{"compound": "Cu3SrO4", "space_group": "P4/mmm", "method": "r2SCAN", "unit cell volume (8 atoms) [Å³]": 106.2, "volume per atom [Å³]": 13.27}
{"compound": "V3CsO8", "space_group": "P2_1/m", "method": "r2SCAN", "unit cell volume (Z = 2) [Å³]": 353.5}
{"compound": "Zn2Mg2Se3Te", "space_group": "C2", "method": "HSE06", "unit cell volume [Å³]": 420.5, "number of formula units Z": 2}
{"compound": "SnCa3Se4", "space_group": "P4/mmm", "method": "r2SCAN", "unit cell volume (8 atoms) [Å³]": 212.6, "volume per atom [Å³]": 26.57}
{"compound": "VNbB", "space_group": "Cmcm", "method": "r2SCAN", "unit cell volume [Å³]": 146.4, "number of formula units Z": 4, "volume per atom [Å³]": 12.20}
{"compound": "Ga2ZnAu2", "space_group": "P-3m1", "method": "r2SCAN+D3(BJ)-ATM+SOC", "unit cell volume [Å³]": 87.49, "number of atoms in the cell": 5}
{"compound": "CoPdLiF6", "space_group": "P4_2nm", "method": "PBE+U", "unit cell volume (18 atoms) [Å³]": 214.2}
{"compound": "MoHf2Si2", "space_group": "P4/mbm", "method": "r2SCAN", "unit cell volume [Å³]": 165.9, "number of atoms in the cell": 10}